compound & symmetry & functional & remark & result \\
\hline
cesium zinc borate fluoride (CsZn₂(BO₃)F₂) & R32, #155 & DFT-r2SCAN & - & absolute value of eQV_zz/h at the zinc nucleus 6.88 MHz; Zn NQR frequency ν_NQR (highest line) 2.06 MHz; Vzz(B) 2.58 ×10²¹ V/m²; asymmetry parameter of the electric field gradient at B 0.00; absolute value of eQV_zz/h at the boron nucleus 2.53 MHz; B NQR frequency ν_NQR (highest line) 1.26 MHz \\
amorphous 93SiO₂·7Al₂O₃ & - & r²SCAN+rVV10 & a learned potential made the glass; the cells have voids; this method failed its lab check; its conductivities tend to be low & Allen-Feldman thermal conductivity at 600 K 1.13 W/mK \\
YCu₂Al₃ & P6/mmm, #191 & DFT-PBEsol & - & density of states within about 0.4 eV of the Fermi energy 0.283 states/eV per atom \\
ZrFeIr₄Zn₂ & P4/mmm, #123 & DFT-r2SCAN & - & absolute value of the spin moment μS at the Fe site (SOC included) 3.39 μB; absolute value of the spin moment μS at the Ir site (SOC included) 0.26 μB; net spin moment with SOC 4.25 μB per formula unit \\